PET-OMat-S+D3(BJ) (machine-learned potential) run on TeSe₂ [R3̄m] finished: volume of the conventional unit cell (hexagonal axes) = 243.8 Å³, number of atoms in the cell = 9
PBEsol run on Pb₂AlNbO₆ [Pmm2] finished: unit-cell volume = 121.8 Å³, number of formula units Z = 1
r2SCANh run on Bi₈SnGe₅O₂₄ [I4̄] finished: conventional cell volume = 1192 Å³, number of formula units Z = 2, volume per atom = 15.68 Å³
r2SCAN-L run on In₂GaAsSb₂ [I4̄m2] finished: unit cell volume (Z = 2) = 372.3 Å³
SevenNet-l3i5 (machine-learned potential) run on GdPtP [P6̄m2] finished: unit cell volume = 59.05 Å³, number of formula units Z = 1, volume per atom = 19.68 Å³
SG4 run on InGaBi₂O₈ [P1̄] finished: unit cell volume = 153.4 Å³, number of atoms in the cell = 12
PBE run on W₂AlB₄ [Immm] finished: volume of the unit cell (Z = 2) = 134.3 Å³
HSE06 run on AuLiCuPSe4 [I-4] finished: unit cell volume = 358.2 Å³, number of atoms in the cell = 16, volume per atom = 22.39 Å³
PBEsol run on Ga4TeSe5 [P1] finished: unit cell volume (10 atoms) = 252.9 Å³
r2SCAN+U run on NaMn₂FeO₄ [I4̄2m] finished: cell volume V (Z = 2) = 211.2 Å³
r2SCAN run on MgCu₂SiS₄ [I4̄2m] finished: conventional cell volume (16 atoms) = 297.3 Å³
r2SCAN+rVV10 run on CsHg5Cl11 [C2/m] finished: volume of the conventional unit cell (34 atoms) = 941.8 Å³, volume per atom = 27.70 Å³